Simulation summary

Calculations on tetragonal ZnCaO2 in P-4m2 with DFT-LDA yield a cell volume V (4 atoms) of 48.64 Å³ and a volume per atom of 12.16 Å³.
With PET-OMat-S+D3(BJ) (machine-learned potential), we obtain for trigonal GaInPAs in P3m1 a cell volume V of 97.03 Å³ and a number of formula units Z of 1.
With DFT (r2SCAN), we obtain for rhombohedral Cu3Y3P4 in R-3m a unit cell volume (hexagonal axes, Z = 3) of 540.3 Å³.
With r²SCAN+D3(BJ), we obtain for CdGa2SiO6 in P-6m2 a unit cell volume (10 atoms) of 114.9 Å³.
Calculations on Zr4RhGa in I422 with DFT (PBEsol) yield a conventional cell volume (12 atoms) of 231.6 Å³.
With DFT (PBEsol), we obtain for monoclinic MgCa3PSbI2 in Pm a conventional cell volume (8 atoms) of 242.5 Å³.
With DFT (r2SCAN), we obtain for orthorhombic MoNbC in Fdd2 a volume of the conventional unit cell of 630.7 Å³ and a number of formula units Z of 16.
Calculations on Zr4Al3C6 in P63/mmc with PET-OMat-S (machine-learned potential) yield a unit cell volume of 322.7 Å³ and a number of atoms in the cell of 26.
Calculations on Pb2NbSnO6 in Fm-3m with MACE-MPA-0 (machine-learned potential) yield a conventional cell volume (Z = 4) of 561.4 Å³.
With DFT (PBEsol), we obtain for cubic CuTa3 in Pm-3n a cell volume V (Z = 2) of 130.4 Å³ and a volume per atom of 16.30 Å³.
With r²SCAN+rVV10, we obtain for orthorhombic Co5IrNb2 in Amm2 a cell volume V of 195.4 Å³, a number of formula units Z of 2 and a volume per atom of 12.21 Å³.
Calculations on hexagonal tin ditelluride (SnTe2) in P-6m2 with r²SCAN+rVV10 yield a unit cell volume of 372.2 Å³ and a number of formula units Z of 4.